Computed values

[r²SCAN] ordered Hf₀.₅Ti₀.₅W₂ (F-43m): wavelength of the reflectance dip = 410 nm, dip reflectance = 50 %
[r²SCAN] PtSnSb (P2/m): wavelength of the reflectance dip = 630 nm, dip reflectance = 49 %